{"compound": "Cu₄Al(100)", "space_group": "No. 87", "system": "8.6 Å slab", "method": "N12", "remark": "doubtful: it includes the strain energy of another functional's geometry", "surface energy γ [J/m^2]": 1.8}
{"compound": "Ir₂AuZn₃(110)", "space_group": "No. 123", "system": "8.7 Å slab", "method": "DFT-PBEsol", "surface energy γ [J/m^2]": 1.6}